Sc₂CoZnC in P4/mmm was studied in DFT-r2SCAN, where its colour CIELAB (L*) equals 73, its colour CIELAB (a*) equals -3, its colour CIELAB (b*) equals -7 and its colour CIELAB (C*) equals 7. Sc₃Zr₂NbN₆ in C2/m was studied in DFT-r2SCAN, where its colour CIELAB (L*) equals 82, its colour CIELAB (a*) equals 3, its colour CIELAB (b*) equals 52 and its colour CIELAB (C*) equals 52. V₂Fe₃Ni₄ in C2/m was studied in DFT-r2SCAN, where its shear modulus equals 81.6 GPa, its Young's modulus equals 213 GPa, its Poisson ratio equals 0.30, its density equals 8.10 g/cm³, its hydrostatic bulk modulus equals 182 GPa and its universal anisotropy index equals 2.4. Sc2FeAl4Ge2 in I4/mmm was studied in DFT-PBEsol (remark: without LO-TO splitting), where its top optical phonon equals 399 cm⁻¹. Sr₂Au₃Ga₄Al in P-4m2 was studied in DFT-r2SCAN, where its width of hyperbolic range equals 0.00 eV and its mean interband ε2 from 800 to 2500 nm equals 33. Cs₂NbBr₅Cl in I4mm was studied in DFT-HSE06, where its computed least direct gap equals 1.52 eV. the Cu₆Zn₃Si (101) surface in P2₁/m was studied in BEEF-vdW, on RPBE's structures (remark: relaxed again to a volume 8% larger than its try's), where its adsorption energy of S by BEEF-vdW equals -1.12 eV. Within HSE06+SOC, hole carriers in LuAgSi in P-62m is found to have a Seebeck coefficient at 900 K (doping 1e+18 per cm³) of -10 μV/K, a Seebeck coefficient at 900 K (doping 1e+19 per cm³) of -9 μV/K, a Seebeck coefficient at 900 K (doping 1e+20 per cm³) of -4 μV/K and a Seebeck coefficient at 900 K (doping 1e+21 per cm³) of 53 μV/K. SnGe₂O₄ in P4₂/mbc (for T = 300 K) was studied in DFT-r2SCAN, where its frequency below which heat is carried (50%) equals 43 cm-1 and its frequency below which heat is carried (90%) equals 121 cm-1. Within r2SCAN+SOC, negative charge carriers (e⁻) in Ba₂Se₃S in P1 (remark: The undoped crystal's own electrons and holes change the coefficient by 10 μV/K or more up to 10¹⁸ per cm³ at 900 K, and the second set's often at heavier doping and lower temperature too. Those values hang on the gap, and on giving electrons and holes the same relaxation time. r2SCAN usually makes a gap too narrow. HSE06 gives these bands a gap of 1.67 eV) is found to have a Seebeck coefficient at 300 K (doping 1e+18 per cm³) of -606 μV/K, a Seebeck coefficient at 300 K (doping 1e+19 per cm³) of -408 μV/K, a Seebeck coefficient at 300 K (doping 1e+20 per cm³) of -213 μV/K and a Seebeck coefficient at 300 K (doping 1e+21 per cm³) of -33 μV/K. PdGa₃Sn in P2₁/m was studied in DFT-r2SCAN, where its mean Bader charge (Pd) equals -0.85 e, its mean Bader charge (Ga) equals 0.22 e and its mean Bader charge (Sn) equals 0.20 e. Mn2Pd6B in P4/mmm was studied in r2SCAN+SOC, where its spin magnetisation equals 0.83 T. MgCoIrGa in F-43m was studied in DFT-r2SCAN, where its interband ε2 (3 eV) equals 9.1 and its interband ε2 (5 eV) equals 7.0. Within DFT-r2SCAN, NASICON-type cesium zirconium phosphate (for T = 600 K) is found to have a frequency below which heat is carried (50%) of 80 cm-1 and a frequency below which heat is carried (90%) of 310 cm-1. AgCrO2F2 in P21/m was studied in r2SCAN+U, where its elastic constant (C11) equals 88.7 GPa, its elastic constant (C12) equals 68.0 GPa, its elastic constant (C13) equals 48.7 GPa, its elastic constant (C22) equals 177 GPa, its elastic constant (C23) equals 59.6 GPa and its elastic constant (C33) equals 102 GPa. Within r2SCAN with HSE06 band edges, a C_O center in B-type scandia (at (0, 0, 0) on Wyckoff site 2a, growth optimized to form this defect) (remark: further charges may be stable) is found to have a formation energy with Fermi level at valence band top (charge -2) of 9.18 eV. The (101) surface of ScV2Ga4 in I4/mmm (ending in 2 Ga over V) was studied in DFT-r2SCAN, where its moment within spheres of topmost atoms (V) equals 2.01 μB. Within DFT-r2SCAN, YI₂ in R3m is found to have a density of 5.01 g/cm³ and a cohesive energy of 3.69 eV/atom. Negative charge carriers (e⁻) in In₂GeTe₄ in I-4 was studied in HSE06+SOC, where its Seebeck coefficient at 900 K (doping 1e+18 per cm³) equals -454 μV/K, its Seebeck coefficient at 900 K (doping 1e+19 per cm³) equals -523 μV/K, its Seebeck coefficient at 900 K (doping 1e+20 per cm³) equals -332 μV/K and its Seebeck coefficient at 900 K (doping 1e+21 per cm³) equals -150 μV/K. Within RPA@r2SCAN, CaHfN2 in I41/amd is found to have an energy of formation of -1.58 eV per atom. Within DFT-HSE06, MgCd₅S₆ in P3m1 is found to have a computed smallest direct gap of 2.388 eV. Within PET-MAD-S 1.6 (machine-learned potential), Ca₃Au₂Zn₂Sb₄ in P-3m1 is found to have a lowest optical phonon at the zone centre (negative if imaginary) of 27.79 cm⁻¹. amorphous CaSiO₃ in contact with GaN was studied in r2SCAN with hybrid band edges (remark: a learned potential made the glass; this method failed a lab check: barrier for electrons), where its electron barrier equals 2.703 eV. Within r2SCAN+rVV10, Rb4MgBr6 in R-3c is found to have a field gradient Vzz (Mg) of -0.021 ×10²¹ V/m², a field gradient's asymmetry (Mg) of 0.00, a quadrupole coupling size (Mg) of 0.099 MHz, a highest NQR line (Mg) of 0.030 MHz, a field gradient Vzz (Br) of 9.89 ×10²¹ V/m² and a field gradient's asymmetry (Br) of 0.26.